Simulation summary

| Crystal | Symmetry | Method | Result |
|---|---|---|---|
| zinc metasilicate | Pnma, orthorhombic | DFT-PBEsol | unit cell volume (20 atoms) 167.1 Å³; volume per atom 8.355 Å³ |
| Mg8In | I4/mmm, tetragonal | DFT-r2SCAN | unit cell volume 404.8 Å³; number of formula units Z 2 |
| Ir3Si | Pm-3m, cubic | MACE-MPA-0 (machine-learned potential) | unit cell volume (4 atoms) 56.06 Å³; volume per atom 14.01 Å³ |
| Ni4SnGe3 | P-6m2, hexagonal | DFT-r2SCAN | unit cell volume 116.7 Å³; number of formula units Z 1 |